Computed values

Compound & Space group & Method & Energy above the convex hull [meV/atom] & Cohesive energy [eV per atom] & Total DOS at the Fermi energy [per eV per atom] & Band-structure Sommerfeld coefficient γ_band [mJ/(mol K²)] & Calculated density [g cm⁻³] \\
\hline
monoclinic As1 Cu3 S2 Se2 & C2 & r2SCAN & 24 & 3.42 & 0.14 & 2.72 & 5.14 \\